First-principles data

Task: estimate the PBEsol+D3(BJ) result for Cl6 Cs1 I1 (R-3, #148) (-3% biaxial strain in the (0001) plane).
Answer: effective mass of electrons 1.08 mₑ

Q: What does r2SCAN give for N2 Sc1 Y1 (R-3m, #166) (at 300 K)?
A: The κ$_{lat}$ is 15 W m-1 K-1, the lattice thermal conductivity κ$_{l}$ in the absence of isotopic disorder is 15 W m-1 K-1, the lattice thermal conductivity at a grain size of 100 nm is 9.9 W m-1 K-1, the lattice thermal diffusivity is 5.8 mm²/s, the C$_{V}$/V is 2.55 MJ/(m³ K) and the C$_{v}$-weighted anharmonic phonon linewidth as % of frequency is 1.8.